Computed values

Q: What does PBEsol give for NaHSe in Ama2?
A: The cell volume (12 atoms) is 255.2 Å³ and the volume per atom is 21.27 Å³.

Q: What does PBEsol give for Y₈Te₃ in C2/m?
A: The volume of the conventional unit cell (88 atoms) is 2522 Å³.

Task: estimate the PBE result for SiGe₅C₄ in Cm.
Answer: cell volume 277.0 Å³ and number of atoms in the cell 20

Task: estimate the r²SCAN+rVV10 result for ZnSnSiO₅ in P1̄.
Answer: cell volume 186.7 Å³ and number of formula units Z 2

Q: What does PBE+D3(BJ) give for Ga2TeSe in R3m?
A: The volume of the conventional unit cell (hexagonal axes) is 326.4 Å³, the number of formula units Z is 3 and the volume per atom is 27.20 Å³.

Task: estimate the HSE06+D3 result for B₁₅PN₁₆ in R3m.
Answer: unit cell volume (hexagonal axes) 915.8 Å³ and number of formula units Z 3

Q: What does SevenNet-l3i5 (machine-learned potential) give for Ba₂ZrPbO₆ in P4/mmm?
A: The unit cell volume (Z = 1) is 159.1 Å³ and the volume per atom is 15.91 Å³.

Q: What does r²SCAN+rVV10 give for BaCuP in P63/mmc?
A: The unit-cell volume (6 atoms) is 137.9 Å³.

Task: estimate the r2SCAN result for CaAu₂Zn in Cmcm.
Answer: cell volume V (Z = 4) 315.7 Å³ and volume per atom 19.73 Å³

Task: estimate the PBE result for WTiO4 in I-4m2.
Answer: conventional cell volume (12 atoms) 133.8 Å³

Task: estimate the PBEsol result for AuInTe₂ in R3m.
Answer: cell volume (hexagonal axes, 12 atoms) 392.6 Å³

Task: estimate the r²SCAN+rVV10 result for RbAg2Cd2Cl7 in I4/mmm.
Answer: cell volume V (Z = 2) 601.0 Å³

Task: estimate the PET-MAD-S 1.6+D3(BJ) (machine-learned potential) result for InAl₂BP₄ in P3m1.
Answer: volume of the conventional unit cell 154.5 Å³, number of atoms in the cell 8 and volume per atom 19.31 Å³

Q: What does r2SCAN give for Zr2GeO6 in P-1?
A: The cell volume is 391.7 Å³ and the number of atoms in the cell is 36.

Task: estimate the r2SCAN result for Hf4Al3 in P6/mmm.
Answer: volume of the unit cell (7 atoms) 132.8 Å³

Task: estimate the PET-OMat-S+D3(BJ) (machine-learned potential) result for SrMg2Sb2 in P-3m1.
Answer: unit-cell volume (5 atoms) 146.9 Å³ and volume per atom 29.38 Å³

Task: estimate the PET-OMat-S (machine-learned potential) result for Nb₇Ru in I4/mmm.
Answer: cell volume V 282.5 Å³ and number of atoms in the cell 16

Task: estimate the HSE06 result for WAu₅ in Cmmm.
Answer: conventional cell volume (12 atoms) 205.8 Å³ and volume per atom 17.15 Å³

Task: estimate the r2SCAN result for Y₄N₂Se₂S in C2/m.
Answer: volume of the conventional unit cell (Z = 2) 400.7 Å³ and volume per atom 22.26 Å³

Task: estimate the HISS+SOC result for CaAu₂O₄ in I4₁/a.
Answer: unit-cell volume 359.9 Å³ and number of formula units Z 4

Task: estimate the r2SCAN result for YBiO2Br2 in P21/m.
Answer: unit cell volume 258.7 Å³ and number of atoms in the cell 12

Task: estimate the HSE06 result for MoN in P6₃/mmc.
Answer: volume of the unit cell 78.13 Å³ and number of formula units Z 4

Task: estimate the r2SCAN result for CoIn₄ in P4/mmm.
Answer: unit cell volume 116.7 Å³ and number of atoms in the cell 5

Q: What does PBE give for PbSn₄Te₅ in I4/mmm?
A: The cell volume is 675.7 Å³, the number of atoms in the cell is 20 and the volume per atom is 33.79 Å³.